Crystal	Space group	Method	Reflectivity (450 nm) [%]	Reflectivity (550 nm) [%]	Reflectivity (633 nm) [%]	Reflectivity (650 nm) [%]
Mg₃Rh₅Si₂	P4/mbm	r²SCAN	48	54	57	58